Calculated properties

Task: estimate the DFT (r2SCAN) result for TaRuIrAl in Pmmm.
Answer: bulk elastic modulus 259 GPa

Task: estimate the DFT (r2SCAN) result for BaMgAu4Ga2 in R-3m.
Answer: σ_abs/V for a small spherical nanoparticle in water at λ = 400–700 nm 17 μm²/μm³ and σ_abs/V for a small spherical nanoparticle in water at λ = 700–1350 nm 3.0 μm²/μm³